Calculated properties

At the DD-r²SCANH with spin-orbit coupling level, orthorhombic ordered Mg0.5Zn0.5S (Pna2_1) shows a calculated band gap of 4.89 eV.

According to DD-RSH-CAM, rhombohedral Hf4NdLa3O14 (R-3m) (remark: 4f levels left out) has a calculated band gap of 7.06 eV.

At the DFT-HSE06 level, monoclinic Ti2Au2AgNaO6 (C2/m) shows a calculated band gap of 1.99 eV.

At the DFT-HSE06 level, monoclinic CrGaBiO5 (C2/c) shows a calculated band gap of 0.78 eV.

According to DFT-HSE06, LaNpBr6 (P-6) has a calculated band gap of 3.77 eV.

At the HSE06+D3(BJ) level, GeAsSe (Pnna) (+2.25% uniaxial strain along [010]) shows a calculated band gap of 2.31 eV.

According to DFT-PBEsol, orthorhombic IrTi2WO8 (Cmm2) (uniaxial strain ε = -0.75% along [001]) has a calculated band gap of 0.00 eV.

According to DFT (LDA), tetragonal Al2CaSe4 (I-42m) has a calculated band gap of 1.45 eV.